DFT results

Ti2MnB2 (P4/mbm, No. 127) by r²SCAN => volume of the conventional unit cell (Z = 2) 103.3 Å³, volume per atom 10.33 Å³
CrGa (P213) by MACE-MPA-0 (machine-learned potential) (remark: not the ground state) => volume of the conventional unit cell (Z = 4) 116.1 Å³
InSi2 (R-3m, No. 166) by OFR2 => volume of the conventional unit cell (hexagonal axes) 188.2 Å³, number of atoms in the cell 9, volume per atom 20.91 Å³
Zr2AgIn (Cmmm, No. 65) by MS0 => volume of the conventional unit cell 165.3 Å³, number of formula units Z 2
Eu2SeTe (Pmmn, No. 59) by r²SCAN => volume of the conventional unit cell 253.2 Å³, number of formula units Z 2
CuMg2AlS4 (I-42m) by r2SCAN+D3(BJ)-ATM => volume of the conventional unit cell 323.5 Å³, number of atoms in the cell 16
TiMo2TaSi4 (Pmm2) by HISS => volume of the conventional unit cell 116.1 Å³, number of formula units Z 1
CaSnI4 (C2/m) by r2SCAN+rVV10 => volume of the conventional unit cell (Z = 2) 486.6 Å³, volume per atom 40.55 Å³
HgAu2S2 (Ibam, No. 72) by r2SCAN+rVV10 => volume of the conventional unit cell (Z = 4) 479.0 Å³
MnCoPdAu6 (Cm, No. 8) by PBEsol => volume of the conventional unit cell (Z = 2) 283.2 Å³
TlCdFBr2 (P21/m, No. 11) by rVV10 => volume of the conventional unit cell (Z = 2) 272.3 Å³, volume per atom 27.23 Å³
KV2O5 (Pmmn, No. 59) by PBE+U => volume of the conventional unit cell (16 atoms) 247.4 Å³
Ge3C2 (Cm, No. 8) by PET-OMAD-S (machine-learned potential) => volume of the conventional unit cell 273.6 Å³, number of formula units Z 4
zinc-blende GaP (F-43m) by r²SCAN => volume of the conventional unit cell 162.0 Å³, number of atoms in the cell 8, volume per atom 20.25 Å³
Cs2GdHoSe4 (P-3m1, No. 164) by r2SCAN+rVV10 => volume of the conventional unit cell (Z = 1) 255.7 Å³
Pt4Ni3PdSi4 (I-42m) by r²SCAN => volume of the conventional unit cell (Z = 2) 315.3 Å³
CuGaSiSe4 (I-4, No. 82) by r2SCAN+rVV10 => volume of the conventional unit cell (14 atoms) 319.1 Å³, volume per atom 22.79 Å³
InAlP2 (P3m1, No. 156) by PBE => volume of the conventional unit cell 93.97 Å³, number of formula units Z 1
Pd2Ge (P4/nmm, No. 129) by MS0 => volume of the conventional unit cell (Z = 2) 90.60 Å³
MoB2O6 (Pnma, No. 62) by r²SCAN => volume of the conventional unit cell 449.6 Å³, number of formula units Z 4, volume per atom 12.49 Å³
FeCo3 (Pm-3m, No. 221) by r²SCAN => volume of the conventional unit cell (4 atoms) 44.19 Å³
Pt4GeS4Se (R3m) by r²SCAN => volume of the conventional unit cell (hexagonal axes) 500.4 Å³, number of formula units Z 3
Sc4HfCd5 (P4/mmm, No. 123) by TM => volume of the conventional unit cell (Z = 1) 212.2 Å³, volume per atom 21.22 Å³
K3Na (Fm-3m) by PBEsol => volume of the conventional unit cell (16 atoms) 967.0 Å³